Computed values

formula  space group  method  result
Y8PdZn2  C2/m  r²SCAN  unit cell volume (Z = 2) 596.4 Å³; volume per atom 27.11 Å³
Cl₄CoK  C2/c, #15  r²SCAN  unit cell volume (24 atoms) 623.5 Å³
Tl3MnCl5  I4/mcm  r2SCAN+rVV10  unit cell volume 993.9 Å³; number of atoms in the cell 36
B₂In₂N₃P  Cm, #8  PET-MAD-S 1.6 (machine-learned potential)  unit cell volume (16 atoms) 195.2 Å³